Simulation summary

monoclinic CdC<sub>4</sub>N<sub>2</sub>H<sub>14</sub>Cl<sub>4</sub> (No. 14), (001) face | HSE06, as a correction to r2SCAN+rVV10 (remark: about 0.3 eV less on a face of like energy) | surface ionization energy (HSE06) 7.86 eV | surface electron affinity (EA) from the HSE06 hybrid functional 3.02 eV
monoclinic Ga<sub>7</sub>Zn<sub>4</sub>O<sub>4</sub>N<sub>7</sub>HF (No. 6), (100) face | HSE06, as a correction to r2SCAN+rVV10 | surface ionization energy (HSE06) 8.69 eV | EA (HSE06, most stable surface) 6.39 eV
GaVI2Br (Cmcm), (010) surface | HSE06, as a correction to r2SCAN+rVV10 (remark: about 0.6 eV less on a face of like energy; the crystal distorts in a learned potential) | surface ionization energy (HSE06) 6.16 eV | surface electron affinity (EA) from the HSE06 hybrid functional 3.81 eV
tetragonal yttrium oxytelluride (Y<sub>2</sub>O<sub>2</sub>Te) (No. 139), (001) face | HSE06, as a correction to r2SCAN+rVV10 | surface ionization energy (HSE06) 6.35 eV | EA (HSE06, most stable surface) 4.69 eV